DFT results

Crystal	Space group	Theory	Result
orthorhombic SrY2MnN4	No. 63	r2SCAN	modulus of rigidity 75.9 GPa; tensile modulus 191 GPa; negative ratio of transverse to axial strain 0.26; mass density 5.29 g/cc; inverse volume compressibility 131 GPa; A^U 0.25
monoclinic Y8P4S3	No. 12	r2SCAN	modulus of rigidity 56.5 GPa; tensile modulus 139 GPa; negative ratio of transverse to axial strain 0.23; mass density 4.43 g/cc; inverse volume compressibility 85.6 GPa; A^U 0.46
CaAl12Si4O27	P-3	r2SCAN	modulus of rigidity 141 GPa; tensile modulus 351 GPa; negative ratio of transverse to axial strain 0.24; mass density 3.87 g/cc; inverse volume compressibility 225 GPa; A^U 0.01
ScPtAl5	P4/mmm	r2SCAN	modulus of rigidity 67.2 GPa; tensile modulus 168 GPa; negative ratio of transverse to axial strain 0.25; mass density 5.18 g/cc; inverse volume compressibility 110 GPa; A^U 0.25
monoclinic Ba3Sr2Pd2	No. 12	r2SCAN	modulus of rigidity 7.8 GPa; tensile modulus 20.1 GPa; negative ratio of transverse to axial strain 0.28; mass density 4.49 g/cc; inverse volume compressibility 14.7 GPa; A^U 0.79
tetragonal Ag2PdF4	No. 139	r2SCAN	modulus of rigidity 7.0 GPa; tensile modulus 19.9 GPa; negative ratio of transverse to axial strain 0.43; mass density 6.30 g/cc; inverse volume compressibility 48.3 GPa; A^U 2.8
monoclinic Cu2HfSeS2	No. 12	r2SCAN	modulus of rigidity 25.2 GPa; tensile modulus 66.2 GPa; negative ratio of transverse to axial strain 0.32; mass density 6.51 g/cc; inverse volume compressibility 53.9 GPa; A^U 2.0
kappa-phase Zr9Mo4O3	-	r2SCAN	modulus of rigidity 72.1 GPa; tensile modulus 189 GPa; negative ratio of transverse to axial strain 0.31; mass density 7.55 g/cc; inverse volume compressibility 164 GPa; A^U 0.05
tetragonal La2Cu4GaGe3	No. 115	r2SCAN	modulus of rigidity 54.6 GPa; tensile modulus 139 GPa; negative ratio of transverse to axial strain 0.27; mass density 7.54 g/cc; inverse volume compressibility 101 GPa; A^U 0.46
Li7TaO6	R3	r2SCAN	modulus of rigidity 64 GPa; tensile modulus 160 GPa
rhombohedral Ba4GeSi	No. 166	r2SCAN	modulus of rigidity 11.8 GPa; tensile modulus 30.2 GPa; negative ratio of transverse to axial strain 0.27; mass density 4.21 g/cc; inverse volume compressibility 22.3 GPa; A^U 1.2
monoclinic TiRhPt4	No. 12	r2SCAN	modulus of rigidity 103 GPa; tensile modulus 274 GPa; negative ratio of transverse to axial strain 0.32; mass density 17.3 g/cc; inverse volume compressibility 260 GPa; A^U 0.46
GeSb2Te4	C2/m	r2SCAN+rVV10	modulus of rigidity 22 GPa; tensile modulus 53 GPa
natisite-type Na2TiGeO5	-	r2SCAN	modulus of rigidity 48 GPa; tensile modulus 124 GPa
rhombohedral Ag3SeO3F3	No. 146	r2SCAN	modulus of rigidity 10.2 GPa; tensile modulus 29.2 GPa; negative ratio of transverse to axial strain 0.43; mass density 6.37 g/cc; inverse volume compressibility 53.0 GPa; A^U 1.7
rhombohedral V3Ru4Cu	No. 166	r2SCAN	modulus of rigidity 108 GPa; tensile modulus 285 GPa; negative ratio of transverse to axial strain 0.32; mass density 9.81 g/cc; inverse volume compressibility 266 GPa; A^U 0.19